Simulation summary

With PBEsol, we obtain for Cd3PdGa3Sn2 [P-62m] a cell volume V of 187.2 Å³ and a number of atoms in the cell of 9. With HISS, we obtain for Rh2Pt [Immm, orthorhombic] a unit cell volume of 83.44 Å³, a number of atoms in the cell of 6 and a volume per atom of 13.91 Å³.